{"formula": "AlBAs₂", "sg": "#160", "xc": "DFT (PBEsol)", "remark": "without LO-TO splitting", "highest phonon wavenumber at q = 0 (without LO–TO splitting) [cm^-1]": 631}
{"formula": "Ag₂Gd", "sg": "#139", "xc": "r2SCAN meta-GGA", "calculated bandgap [eV]": 0.00}